Computed values

When RhPd₃Na₄O₈ (#12) is calculated with r2SCAN, the g(EF) is 0.13 per eV per atom.